CaTl3 (space group Pm-3m) by r2SCAN → compression modulus 37 GPa
CsCoRhCl6 (space group C2, No. 5) by r²SCAN+U+rVV10 shifted to the HSE06 gap → direct absorption edge (α = 1 μm⁻¹) 3.57 eV, calculated absorption onset energy minus bandgap 0.10 eV, direct absorption edge (α = 10 μm⁻¹) 3.64 eV, α_direct at λ = 589 nm 0.00 per μm, photovoltaic efficiency limit of a 0.5 μm film from direct optical transitions 1.0 %
Rb2PbGeO4 (space group Pmmn, No. 59) by r2SCAN → r²SCAN energy gap without spin-orbit interaction 3.71 eV
InTiPSe5 (space group C2/m) by r²SCAN+rVV10 shifted to the HSE06 gap → refractive index in the long-wavelength limit 3.06, electronic dielectric constant 9.35, refractive index n (λ = 589 nm) 3.43, birefringence in the long-wavelength limit 0.475, refractive-index anisotropy at 589 nm 0.693, direct absorption edge (α = 1 μm⁻¹) 1.18 eV